Computed values

## LiZn2GaS4 (#121)
r2SCAN meta-GGA results
min. optical phonon freq. at Γ (imag. as negative): 101.8 cm-1
mean electronic dielectric constant ε∞: 5.029
orientationally averaged refractive index in the long-wavelength limit: 2.242
birefringence Δn (ne − no): 0.027